First-principles data

At the SevenNet-0 (machine-learned potential) level, Fe₃Co₄PtPd₄ in Pmm2 shows a unit cell volume of 158.7 Å³ and a number of formula units Z of 1. According to r²SCAN, CaPtN in P4₂/mmc has a conventional cell volume (6 atoms) of 100.8 Å³. According to HSE, NaMgAs in P4/nmm has a unit cell volume of 137.8 Å³ and a number of atoms in the cell of 6. According to r²SCAN, MnFe₇ in I4/mmm has a volume of the unit cell of 194.2 Å³, a number of formula units Z of 2 and a volume per atom of 12.14 Å³.